Crystal, Symmetry, Theory, Wad on MgO(001) (r2SCAN) [J/m2], W_adh/(2γ_film) on MgO(001) calculated with r²SCAN
Ta2Ni9Be, P4/mmm, r2SCAN meta-GGA, 0.89, 0.16